Simulation summary

graphite (C) (space group P63/mmc) / r²SCAN+rVV10 / width of the photon-energy range with indefinite permittivity: 0.00 eV / CIE 1976 a,b chroma: 1 / CIELAB lightness: 56 / redness (a*): 1 / colour coordinate b*: 1 / flat-surface solar absorptance: 72 %
NiGe₂ (nickel digermanide) (space group Cmce) / r2SCAN meta-GGA / width of the photon-energy range with indefinite permittivity: 0.00 eV / CIE 1976 a,b chroma: 2 / CIELAB lightness: 80 / redness (a*): -2 / colour coordinate b*: 0.00 / minimum plasma energy over polarizations: 3.82 eV
YScRh₅P₂ (space group P4/mmm) / r2SCAN meta-GGA / width of the photon-energy range with indefinite permittivity: 0.00 eV / CIE 1976 a,b chroma: 3 / CIELAB lightness: 82 / redness (a*): 1 / colour coordinate b*: 3 / minimum plasma energy over polarizations: 2.92 eV
BaPtAl₂ (space group Cmcm) / r2SCAN meta-GGA / width of the photon-energy range with indefinite permittivity: 0.00 eV / CIE 1976 a,b chroma: 13 / CIELAB lightness: 74 / redness (a*): 1 / colour coordinate b*: 13 / minimum plasma energy over polarizations: 2.50 eV
Chevrel phase InMo₆S₈ / r²SCAN+rVV10 / width of the photon-energy range with indefinite permittivity: 0.00 eV / CIE 1976 a,b chroma: 3 / CIELAB lightness: 71 / redness (a*): 3 / colour coordinate b*: 0.00 / minimum plasma energy over polarizations: 1.44 eV
BaHgSn (space group P63/mmc) / r²SCAN+rVV10 / width of the photon-energy range with indefinite permittivity: 0.00 eV / CIE 1976 a,b chroma: 11 / CIELAB lightness: 74 / redness (a*): 5 / colour coordinate b*: 10 / flat-surface solar absorptance: 49 %
Mg₂ZnGa₂ (space group I4/mmm) / r2SCAN meta-GGA / width of the photon-energy range with indefinite permittivity: 0.00 eV / CIE 1976 a,b chroma: 1 / CIELAB lightness: 95 / redness (a*): -1 / colour coordinate b*: -1 / minimum plasma energy over polarizations: 6.74 eV
YBH (space group Cmcm) / r²SCAN+rVV10 / width of the photon-energy range with indefinite permittivity: 0.46 eV / CIE 1976 a,b chroma: 9 / CIELAB lightness: 59 / redness (a*): 7 / colour coordinate b*: -5 / minimum plasma energy over polarizations: 3.27 eV
Na₂Li₃Hg₂Bi₅ (space group I4mm) / r²SCAN+rVV10 / width of the photon-energy range with indefinite permittivity: 0.36 eV / redness (a*): 1 / minimum plasma energy over polarizations: 1.54 eV / localised surface plasmon Q factor (−ε1/ε2) for 633 nm light: 2.21 / R(633 nm): 70 % / luminous transmittance in daylight (10 nm film): 50 %
LiMgCdIn (space group R3̄m) / r2SCAN meta-GGA / width of the photon-energy range with indefinite permittivity: 0.00 eV / CIE 1976 a,b chroma: 3 / CIELAB lightness: 91 / redness (a*): -2 / colour coordinate b*: -3 / minimum plasma energy over polarizations: 5.84 eV
CaMgSn (space group Pnma) / r2SCAN meta-GGA / width of the photon-energy range with indefinite permittivity: 0.00 eV / CIE 1976 a,b chroma: 5 / CIELAB lightness: 81 / redness (a*): -5 / colour coordinate b*: 0.00 / flat-surface solar absorptance: 48 %
SrTiTa₂S₆ (space group P3̄1m) / r2SCAN meta-GGA / width of the photon-energy range with indefinite permittivity: 0.75 eV / CIE 1976 a,b chroma: 23 / CIELAB lightness: 63 / redness (a*): 1 / colour coordinate b*: 23 / minimum plasma energy over polarizations: 1.09 eV
YRu₂Si₂ (space group I4/mmm) / r2SCAN meta-GGA / width of the photon-energy range with indefinite permittivity: 0.00 eV / CIE 1976 a,b chroma: 9 / CIELAB lightness: 74 / redness (a*): -3 / colour coordinate b*: 9 / minimum plasma energy over polarizations: 4.21 eV
HfNbB₄ (space group P6/mmm) / r2SCAN meta-GGA / width of the photon-energy range with indefinite permittivity: 0.00 eV / CIE 1976 a,b chroma: 12 / CIELAB lightness: 78 / redness (a*): 5 / colour coordinate b*: 11 / minimum plasma energy over polarizations: 6.64 eV
BaMg₂Pb₂ (space group I4/mmm) / r2SCAN meta-GGA / width of the photon-energy range with indefinite permittivity: 0.00 eV / CIE 1976 a,b chroma: 2 / CIELAB lightness: 78 / redness (a*): 2 / colour coordinate b*: 2 / minimum plasma energy over polarizations: 2.41 eV
Ca2InN (space group Cmcm) / r2SCAN meta-GGA / width of the photon-energy range with indefinite permittivity: 1.15 eV / CIE 1976 a,b chroma: 4 / CIELAB lightness: 71 / redness (a*): 3 / colour coordinate b*: 2 / minimum plasma energy over polarizations: 0.53 eV